Calculated properties

r²SCAN run on Rb4TiO4 (P-1, triclinic) finished: 4p orbital population per Rb atom (occupied states) = 6.0, occupied Rb 4p band centre relative to the VBM = -10.00 eV, 3d orbital population per Ti atom (occupied states) = 2.2, occupied Ti 3d band centre relative to the VBM = -1.63 eV, 2p orbital population per O atom (occupied states) = 5.2, occupied O 2p band centre relative to the VBM = -1.04 eV